InGaAs (31.25% In)/Al0.625Ga0.375As0.4375Sb0.5625 heterojunction, strained to InP (001) by HSE06 with spin–orbit coupling => electron barrier from the first layer into the second 1.04 eV, hole barrier from the first layer into the second -0.137 eV, calculated first layer's gap 0.589 eV, calculated second layer's gap 1.49 eV
In0.5Al0.5As/In0.5625Ga0.4375As on InP(110) by HSE06 with spin–orbit coupling => electron barrier from the first layer into the second -0.528 eV, hole barrier from the first layer into the second -0.284 eV, calculated first layer's gap 1.42 eV, calculated second layer's gap 0.608 eV
MgS0.4375Te0.5625/In0.0625Al0.9375Sb on GaSb(110) by HSE06 with spin–orbit coupling (remark: this method failed a lab check: barrier for electrons) => electron barrier from the first layer into the second 0.107 eV
Zn0.125Cd0.875S0.6875Se0.3125/ZnCdSe (50% Zn) heterojunction, strained to InP (001) by HSE06 with spin–orbit coupling => electron barrier from the first layer into the second 0.194 eV, hole barrier from the first layer into the second -0.316 eV, calculated first layer's gap 1.873 eV, calculated second layer's gap 1.751 eV
In0.1875Al0.125Ga0.6875As/In0.1875Al0.5Ga0.3125As0.3125P0.6875 on GaAs(001) by HSE06 with spin–orbit coupling => electron barrier from the first layer into the second 0.160 eV, hole barrier from the first layer into the second 0.556 eV, calculated first layer's gap 1.23 eV, calculated second layer's gap 1.95 eV
CdSSe (43.75% Se)/CdSe heterojunction, strained to GaSb (001) by HSE06 with spin–orbit coupling => electron barrier from the first layer into the second -0.063 eV, hole barrier from the first layer into the second -0.183 eV, calculated first layer's gap 1.634 eV, calculated second layer's gap 1.388 eV
Ge/Si0.25Ge0.75 on Ge0.875Sn0.125(001) by HSE06 with spin–orbit coupling => electron barrier from the first layer into the second -0.0536 eV, hole barrier from the first layer into the second 0.119 eV, calculated first layer's gap 0.401 eV, calculated second layer's gap 0.467 eV
InAs/Al0.6875Ga0.3125P0.0625Sb0.9375 heterojunction, strained to InP (001) by HSE06 with spin–orbit coupling => electron barrier from the first layer into the second 1.08 eV, hole barrier from the first layer into the second -0.380 eV, calculated first layer's gap 0.319 eV, calculated second layer's gap 1.02 eV
InAs/In0.6875Al0.125Ga0.1875As heterojunction, strained to InAs (001) by HSE06 with spin–orbit coupling => electron barrier from the first layer into the second 0.174 eV, hole barrier from the first layer into the second -0.027 eV, calculated first layer's gap 0.300 eV, calculated second layer's gap 0.446 eV
In0.625Al0.375As/Al0.25Ga0.75As0.9375Sb0.0625 on InP(001) by HSE06 with spin–orbit coupling => electron barrier from the first layer into the second 0.0623 eV, hole barrier from the first layer into the second -0.252 eV, calculated first layer's gap 1.15 eV, calculated second layer's gap 0.959 eV
In0.1875Ga0.8125As/In0.9375Ga0.0625P on InP(001) by HSE06 with spin–orbit coupling => electron barrier from the first layer into the second 0.219 eV, hole barrier from the first layer into the second 0.519 eV, calculated first layer's gap 0.626 eV, calculated second layer's gap 1.365 eV
Na0.5Ag0.5TaO3/NaTaO3 heterojunction, strained to NaTaO3 (001) by a dielectric-dependent hybrid with spin–orbit coupling (remark: this method failed a lab check: barrier for electrons) => electron barrier from the first layer into the second 0.136 eV
LaAlO3/CaTiO3 heterojunction, strained to CaTiO3 (001) by a dielectric-dependent hybrid with spin–orbit coupling (remark: this method failed a lab check: barrier for electrons) => electron barrier from the first layer into the second -1.580 eV
In0.9375Ga0.0625As0.0625P0.9375/In0.875Ga0.125As0.6875P0.3125 heterojunction, strained to InP (001) by HSE06 with spin–orbit coupling => electron barrier from the first layer into the second -0.283 eV, hole barrier from the first layer into the second -0.350 eV, calculated first layer's gap 1.301 eV, calculated second layer's gap 0.668 eV
Ba0.5Pb0.5Hf0.5Ti0.5O3/SrSnO3 on K0.5Na0.5NbO3(001) by a dielectric-dependent hybrid with spin–orbit coupling (remark: this method failed a lab check: barrier for electrons) => electron barrier from the first layer into the second -0.409 eV
KTaO3/LaAl0.5Lu0.5O3 on SrTiO3(001) by a dielectric-dependent hybrid with spin–orbit coupling (remark: this method failed a lab check: barrier for electrons) => electron barrier from the first layer into the second 3.218 eV
CaHfO3/YLuO3 heterojunction, strained to KTaO3 (001) by a dielectric-dependent hybrid with spin–orbit coupling (remark: this method failed a lab check: barrier for electrons) => electron barrier from the first layer into the second 0.639 eV
InGaAs (56.25% In)/In0.375Al0.625As0.875Sb0.125 heterojunction, strained to InAs (001) by HSE06 with spin–orbit coupling => electron barrier from the first layer into the second 0.679 eV, hole barrier from the first layer into the second 0.146 eV, calculated first layer's gap 0.208 eV, calculated second layer's gap 1.03 eV